First-principles data

cobalt beryllium germanide (Co₄Be₃Ge) [P4/mmm, no. 123], (112) surface by r2SCAN meta-GGA -> r2SCAN E_ads(NH₃, molecular) -1.00 eV